Compound  Symmetry  Functional  Result
Os3Pt2O7  No. 62  DFT (r2SCAN)  unit cell volume 554.4 Å³; number of atoms in the cell 48; volume per atom 11.55 Å³
Ba2SiSe2S2  P21/m  DFT (r2SCAN)  unit cell volume 404.3 Å³; number of formula units Z 2
Ca3SiBr2  Immm  r2SCAN+rVV10  unit cell volume (Z = 2) 341.0 Å³; volume per atom 28.42 Å³
Ti3Si  No. 63  DFT (r2SCAN)  unit cell volume 259.8 Å³; number of atoms in the cell 16; volume per atom 16.24 Å³
PbAgP  No. 160  PET-OMat-S+D3(BJ) (machine-learned potential)  unit cell volume (hexagonal axes, 9 atoms) 261.2 Å³; volume per atom 29.02 Å³
Al3Zn2Ag7  No. 10  DFT (r2SCAN)  unit cell volume (Z = 1) 199.1 Å³
Na5Mg6Zn4Al5S20  Pc  DFT (r2SCAN)  unit cell volume 1778 Å³; number of atoms in the cell 80
TiHf7C5  No. 8  DFT (PBEsol)  unit cell volume (26 atoms) 379.1 Å³